Simulation summary

Q: What does vdW-DF3-opt2 give for KIF₆ in R3̄m?
A: The net moment is 0.00 μB/formula unit.

Task: estimate the r²SCAN result for Na2HgSnS4 in I-4.
Answer: net moment 0.00 μB/formula unit

Q: What does r²SCAN give for Ag₂GaAlTe₄ in I4̄?
A: The net moment is 0.00 μB/formula unit.

Task: estimate the r2SCAN+rVV10 result for LaMg2MnGaP4 in Cm.
Answer: net moment 0.00 μB/formula unit